Simulation summary

| crystal | space group | theory | maximum spin moment within an atomic sphere [μ_B] |
|---|---|---|---|
| NbCrRu | Amm2 | r2SCAN | 1.66 |